Computed values

Compound	Symmetry	Functional	Result
Bi3(BF4)2F7	P-42m	DFT (r2SCAN)	unit cell volume 341.2 Å³; number of formula units Z 1; volume per atom 17.06 Å³
AlTiAs	Fdd2	optB88-vdW	unit cell volume (24 atoms) 386.0 Å³
polar orthorhombic ZrO2	-	SevenNet-l3i5 (machine-learned potential)	cell volume (Z = 4) 141.7 Å³
Ti4NbZr3Ge4	Amm2	DFT (r2SCAN)	cell volume V 422.9 Å³; number of formula units Z 2
Ga3InTe4	P3m1	DFT (LDA)	volume of the unit cell 243.5 Å³; number of atoms in the cell 8; volume per atom 30.43 Å³
BaSrGa2F10	C2	hybrid DFT (HSE06)	volume of the conventional unit cell (28 atoms) 466.4 Å³
Y3Si6N11	P4bm	PET-OMAD-S (machine-learned potential)	unit-cell volume (40 atoms) 474.0 Å³
HgCd3S2Te2	Pm	MACE-MPA-0 (machine-learned potential)	unit-cell volume (8 atoms) 251.6 Å³